First-principles data

KHS (P21/m) / AM05 / frequency of the lowest Γ-point optical mode (negative values denote imaginary frequencies): 51.84 cm-1
Au$_{5}$BiIn (P4/mmm) / DFT (r2SCAN) (remark: metallic, and in good metals electrons carry most of the heat) / K/μ: 6.78 / v$_{l}$: 2.87 km/s / transverse acoustic velocity: 1.01 km/s / mean sound speed: 1.15 km/s / T$_{Debye}$: 124 K / minimum lattice thermal conductivity: 0.36 W m⁻¹ K⁻¹